According to PET-MAD-S 1.6+D3(BJ) (machine-learned potential), Ba2SrPbS4 (space group P2/m, no. 10) (at the lattice parameters of Ba2SrCaS4) has a shear modulus (Hill average) of 31.54 GPa, a Young's modulus (Hill average) of 79.97 GPa, a Poisson's ratio (Hill average) of 0.268, a longitudinal speed of sound in a polycrystal of 4.437 km/s, a transverse speed of sound in a polycrystal of 2.498 km/s and an elastic Debye temperature of 270.4 K.

According to GGA-PBEsol, BaYAgTe3 (space group Cmcm, no. 63) has a shear modulus (Hill average) of 20.33 GPa, a Young's modulus (Hill average) of 52.16 GPa, a Poisson's ratio (Hill average) of 0.283, a longitudinal speed of sound in a polycrystal of 3.236 km/s and a transverse speed of sound in a polycrystal of 1.780 km/s.

At the MACE-MPA-0 (machine-learned potential) level, HfZrSi4C6 (space group Cm, no. 8) shows a shear modulus (Hill average) of 55.82 GPa, a Young's modulus (Hill average) of 150.6 GPa, a highest zone-centre vibration of the computed cell of 668.2 cm⁻¹, a Poisson's ratio (Hill average) of 0.349, a longitudinal speed of sound in a polycrystal of 6.784 km/s and a transverse speed of sound in a polycrystal of 3.264 km/s.

At the PET-OMat-S (machine-learned potential) level, In4AlPSb4 (space group R3m, no. 160) shows a shear modulus (Hill average) of 20.60 GPa, a Young's modulus (Hill average) of 53.07 GPa, an elastic constant C11 of 73.38 GPa, an elastic constant C12 of 28.50 GPa, an elastic constant C13 of 22.70 GPa and an elastic constant C33 of 81.49 GPa.

At the MACE-MPA-0 (machine-learned potential) level, NiAg6Al (space group P4/mmm, no. 123) shows a shear modulus (Hill average) of 28.11 GPa, a Young's modulus (Hill average) of 76.46 GPa, an elastic constant C11 of 108.4 GPa, an elastic constant C12 of 83.50 GPa, an elastic constant C13 of 81.34 GPa and an elastic constant C33 of 111.5 GPa.

According to PET-OMAD-S (machine-learned potential), Hf4SiGe3 (space group Pm-3m, no. 221) has a shear modulus (Hill average) of 56.98 GPa, a Young's modulus (Hill average) of 148.1 GPa, a highest zone-centre vibration of the computed cell of 331.7 cm⁻¹, an energy of mixing from HfSi and HfGe in the Fm-3m structure of 2.985 meV/atom, a Poisson's ratio (Hill average) of 0.299 and a longitudinal speed of sound in a polycrystal of 4.367 km/s.

At the EAM (force field) level, Ta3WCo6 (space group P1, no. 1) (remark: doubtful: it relaxed to a cell whose proportions differ from the given one's by over 8%) shows a shear modulus (Hill average) of 69.30 GPa, a Young's modulus (Hill average) of 186.9 GPa, a highest zone-centre vibration of the computed cell of 324.1 cm⁻¹, an energy of mixing from Ta2Co3 and W2Co3 in the Fdd2 structure of -6.541 meV/atom, a Poisson's ratio (Hill average) of 0.348 and a longitudinal speed of sound in a polycrystal of 4.702 km/s.

According to GGA-PBEsol, Ba3Pb2SnS6 (space group C2, no. 5) has a shear modulus (Hill average) of 22.65 GPa, a Young's modulus (Hill average) of 57.45 GPa, a highest zone-centre vibration of the computed cell of 239.9 cm⁻¹, an energy of mixing from Ba5SnS6 and Pb5SnS6 in the C2/m structure of 4.340 meV/atom, a Poisson's ratio (Hill average) of 0.268 and a longitudinal speed of sound in a polycrystal of 3.600 km/s.

According to PET-OMAD-S (machine-learned potential), CdHg2Zn2Se5 (space group Imm2, no. 44) has a shear modulus (Hill average) of 18.71 GPa, a Young's modulus (Hill average) of 50.42 GPa, a Poisson's ratio (Hill average) of 0.347, a longitudinal speed of sound in a polycrystal of 3.468 km/s, a transverse speed of sound in a polycrystal of 1.677 km/s and an elastic Debye temperature of 189.6 K.

According to PET-OMAD-S (machine-learned potential), Rb2TiClBr5 (space group I4mm, no. 107) has a shear modulus (Hill average) of 7.34 GPa, a Young's modulus (Hill average) of 18.72 GPa, an elastic constant C11 of 24.83 GPa, an elastic constant C12 of 6.12 GPa, an elastic constant C13 of 10.53 GPa and an elastic constant C33 of 20.73 GPa.

According to PET-OMat-S (machine-learned potential), SmCoGa (space group P4/nmm, no. 129) has a shear modulus (Hill average) of 24.97 GPa, a Young's modulus (Hill average) of 65.13 GPa, an elastic constant C11 of 119.1 GPa, an elastic constant C12 of 36.19 GPa, an elastic constant C13 of 36.89 GPa and an elastic constant C33 of 63.23 GPa.

According to GGA-PBEsol, ZnInAsSe (space group R3m, no. 160) has a shear modulus (Hill average) of 25.84 GPa, a Young's modulus (Hill average) of 67.52 GPa, an elastic constant C11 of 98.09 GPa, an elastic constant C12 of 40.89 GPa, an elastic constant C13 of 34.79 GPa and an elastic constant C33 of 106.1 GPa.

At the GGA-PBEsol level, YHfSbO6 (space group P312, no. 149) shows a shear modulus (Hill average) of 70.61 GPa, a Young's modulus (Hill average) of 183.2 GPa, an elastic constant C11 of 287.6 GPa, an elastic constant C12 of 135.8 GPa and an elastic constant C13 of 103.5 GPa.

At the MACE-MPA-0+D3(BJ) (machine-learned potential) level, Cs2SnHgBr6 (space group R-3, no. 148) shows a shear modulus (Hill average) of 6.50 GPa, a Young's modulus (Hill average) of 17.95 GPa, an elastic constant C11 of 33.79 GPa, an elastic constant C12 of 23.96 GPa, an elastic constant C13 of 19.68 GPa and an elastic constant C33 of 30.38 GPa.

At the PET-MAD-S 1.6 (machine-learned potential) level, HfZrMo2Si2 (space group Pmn21, no. 31) shows a shear modulus (Hill average) of 105.2 GPa, a Young's modulus (Hill average) of 258.4 GPa, a Poisson's ratio (Hill average) of 0.228, a longitudinal speed of sound in a polycrystal of 5.895 km/s, a transverse speed of sound in a polycrystal of 3.501 km/s and an elastic Debye temperature of 451.6 K.

According to GGA-PBEsol, InAlPSb (space group P3m1, no. 156) has a shear modulus (Hill average) of 28.63 GPa, a Young's modulus (Hill average) of 73.89 GPa, an elastic constant C11 of 100.5 GPa, an elastic constant C12 of 42.13 GPa, an elastic constant C13 of 30.66 GPa and an elastic constant C33 of 121.6 GPa.

At the HSE level, CsYbBr3 (space group Pm-3m, no. 221) shows a shear modulus (Hill average) of 12.93 GPa, a Young's modulus (Hill average) of 32.64 GPa, an elastic constant C11 of 51.18 GPa, an elastic constant C12 of 8.67 GPa, an elastic constant C44 of 9.16 GPa and a Poisson's ratio (Hill average) of 0.262.

At the MACE-MPA-0 (machine-learned potential) level, Au3Ag6In2 (space group C2/m) shows a shear modulus (Hill average) of 20.67 GPa, a Young's modulus (Hill average) of 57.35 GPa, a Poisson's ratio (Hill average) of 0.388, a longitudinal speed of sound in a polycrystal of 3.079 km/s, a transverse speed of sound in a polycrystal of 1.319 km/s and an elastic Debye temperature of 167.3 K.

According to SevenNet-l3i5 (machine-learned potential), KBSiS4 (space group I-4, no. 82) has a shear modulus (Hill average) of 6.19 GPa, a Young's modulus (Hill average) of 17.66 GPa, an elastic constant C11 of 71.84 GPa, an elastic constant C12 of 29.20 GPa, an elastic constant C13 of 28.34 GPa and an elastic constant C33 of 49.49 GPa.

At the PET-MAD-S 1.6 (machine-learned potential) level, FrK2I2Br (space group Cm, no. 8) shows a shear modulus (Hill average) of 5.49 GPa, a Young's modulus (Hill average) of 14.00 GPa, a Poisson's ratio (Hill average) of 0.276, a longitudinal speed of sound in a polycrystal of 2.180 km/s, a transverse speed of sound in a polycrystal of 1.212 km/s and an elastic Debye temperature of 111.3 K.

At the SevenNet-l3i5 (machine-learned potential) level, YScZnNi (space group F-43m, no. 216) shows a shear modulus (Hill average) of 20.26 GPa, a Young's modulus (Hill average) of 55.88 GPa, an elastic constant C11 of 107.1 GPa, an elastic constant C12 of 61.61 GPa, an elastic constant C44 of 18.75 GPa and a Poisson's ratio (Hill average) of 0.379.

At the GGA-PBEsol level, Pb3Sn2SeTe4 (space group I4/mmm, no. 139) shows a shear modulus (Hill average) of 26.67 GPa, a Young's modulus (Hill average) of 67.13 GPa, an elastic constant C11 of 80.40 GPa, an elastic constant C12 of 51.70 GPa, an elastic constant C13 of 5.92 GPa and an elastic constant C33 of 129.0 GPa.

At the GGA-PBEsol level, NiTl2F6 (space group P-3m1, no. 164) shows a shear modulus (Hill average) of 9.75 GPa, a Young's modulus (Hill average) of 26.42 GPa, an elastic constant C11 of 57.67 GPa, an elastic constant C12 of 29.12 GPa and an elastic constant C13 of 17.23 GPa.

According to PET-OMat-S (machine-learned potential), Sc2CrIr9 (space group P4/mmm, no. 123) has a shear modulus (Hill average) of 138.6 GPa, a Young's modulus (Hill average) of 349.8 GPa, an elastic constant C11 of 372.5 GPa, an elastic constant C12 of 185.7 GPa, an elastic constant C13 of 176.4 GPa and an elastic constant C33 of 379.6 GPa.